Computed values

CaAu$_{4}$Ga$_{2}$Sn (space group No. 166) / r2SCAN / partial DOS of Ca 3d states at E$_{F}$ per eV and Ca atom: 0.23 / partial DOS of Au 5d states at E$_{F}$ per eV and Au atom: 0.067 / partial DOS of Ga 4s states at E$_{F}$ per eV and Ga atom: 0.068 / partial DOS of Ga 4p states at E$_{F}$ per eV and Ga atom: 0.41 / partial DOS of Sn 5s states at E$_{F}$ per eV and Sn atom: 0.051 / partial DOS of Sn 5p states at E$_{F}$ per eV and Sn atom: 0.38
zinc monoxide, -2% biaxial strain in the (10-10) plane / PBEsol / calculated direct band gap: 0.699 eV [measured: unstrained ZnO (wurtzite, P63mc): band gap = 3.35 eV (300 K, direct)]
HfTiNb$_{2}$ (space group No. 216) / r2SCAN / D(E$_{F}$) with spin-orbit interaction: 1.20 per eV per atom / E$_{coh}$ (SOC): 5.78 eV per atom
2H-NaTaS$_{2}$ / r2SCAN / hole effective mass in the ab plane: 0.78 m_e / hole effective mass along c: 0.44 m_e